crystal  space group  method  result
GaNbO₄  P4̄m2  AM05  unit-cell volume (6 atoms) 61.13 Å³
HfSTe  R3̄m  rev-vdW-DF2  volume of the conventional unit cell (hexagonal axes, Z = 6) 472.7 Å³
CaMg3H4N4  P2  SOGGA  unit cell volume (12 atoms) 123.6 Å³
Ac₃Ga₅SiO₁₄  P3  r²SCAN  unit cell volume 308.7 Å³; number of formula units Z 1; volume per atom 13.42 Å³
YNbCo₂Ge₂Si₂  Pmma  r²SCAN  conventional cell volume 247.4 Å³; number of atoms in the cell 16; volume per atom 15.46 Å³
CdZn₂SeTe₂  Imm2  GGA-PBEsol  conventional cell volume (12 atoms) 335.0 Å³
A15 Zr3Au  Pm-3n  BLYP  volume of the conventional unit cell 175.7 Å³; number of atoms in the cell 8
Bi₂S₃  Pccn  r²SCAN  unit-cell volume (Z = 4) 585.6 Å³
Cu₂ZnIn₂SeS₄  Cm  GGA-PBEsol  unit cell volume (20 atoms) 421.8 Å³; volume per atom 21.09 Å³
MgPbSn₄Se₆  P2/m  DFT-LDA  unit cell volume (12 atoms) 302.1 Å³; volume per atom 25.18 Å³
FeAsO4  P-1  r2SCAN+U  volume of the conventional unit cell 164.9 Å³; number of atoms in the cell 12
WRuCo  P6₃/mmc  DFT-LDA  unit cell volume 75.97 Å³; number of atoms in the cell 6
TiAuAl  I4mm  r2SCAN-L  unit-cell volume (Z = 2) 97.71 Å³
Nb₃WCN₂  Imm2  r2SCAN+SOC  unit cell volume 165.1 Å³; number of atoms in the cell 14
SbN₂F₅  Immm  rVV10  volume of the conventional unit cell 269.5 Å³; number of atoms in the cell 16
ScIn₂S₄  Imma  r²SCAN  cell volume (Z = 4) 653.5 Å³
Hf₂GeO₆  C2/c  r²SCAN  volume of the conventional unit cell (72 atoms) 763.9 Å³
AuGeTe  Pmn2₁  r2SCAN+D4  cell volume 155.2 Å³; number of atoms in the cell 6
KGaTe₂  I4̄2d  HSE  unit cell volume 592.0 Å³; number of formula units Z 4; volume per atom 37.00 Å³
Ca2SnO4  P21/c  r²SCAN  conventional cell volume 425.1 Å³; number of atoms in the cell 28
CoGa3  P42/mnm  GGA-PBEsol  volume of the unit cell (Z = 4) 244.6 Å³; volume per atom 15.29 Å³
Ba₆PdPtAg₂  P2₁/c  r²SCAN  conventional cell volume (20 atoms) 819.8 Å³
CsBi₄Te₆  C2/m  rev-vdW-DF2  volume of the unit cell (88 atoms) 3274 Å³; volume per atom 37.20 Å³
CoCu₅Al  I4mm  GGA-PBEsol  unit cell volume (14 atoms) 163.0 Å³
C₃H₈ClNO₄  P2₁/c  r2SCAN+D3(BJ)  unit-cell volume 606.9 Å³; number of atoms in the cell 68
La₂Y  I4/mmm  GGA-PBEsol  cell volume V (Z = 2) 199.6 Å³
Sc₆GeTe₅  C2/m  r²SCAN  volume of the unit cell (Z = 2) 597.6 Å³; volume per atom 24.90 Å³
AgCu₃  Pmmm  GGA-PBEsol  volume of the unit cell 50.91 Å³; number of atoms in the cell 4
NiPdGaAl  F4̄3m  r2SCAN+rVV10  volume of the unit cell 208.4 Å³; number of atoms in the cell 16
CdP₂  I4₁22  r²SCAN  conventional cell volume 269.2 Å³; number of atoms in the cell 12
Al₄NAs₂Sb  Pmm2  GGA-PBEsol  conventional cell volume (8 atoms) 160.6 Å³
LiFe₆PdN₂  Immm  r²SCAN  unit cell volume 222.4 Å³; number of formula units Z 2